Computed values

[r²SCAN] Na4Np3TcN8 (R-3m): atomisation energy per atom = 4.76 eV per atom, DOS at EF = 0.21 per eV per atom, unrenormalized Sommerfeld coefficient γ0 = 8.0 mJ/(mol K²), D_calc = 7.66 g/cm³, formation energy with SOC = -0.925 eV per atom